1. stannite Cu2ZnGeTe4, uniaxial strain ε = -3% along [110]: DFT (r2SCAN) (remark: without LO-TO splitting) top zone-centre optical mode 227 1/cm
2. Be3MgSeTe3 in R3m: DFT (r2SCAN) (remark: without LO-TO splitting) top zone-centre optical mode 532 1/cm
3. Ni5O6 in C2/m: r2SCAN+U (remark: without LO-TO splitting) top zone-centre optical mode 568 1/cm
4. Ru3CuAl4 in Cmmm, no. 65: PET-OMat-S (machine-learned potential) (remark: without LO-TO splitting) top zone-centre optical mode 417 1/cm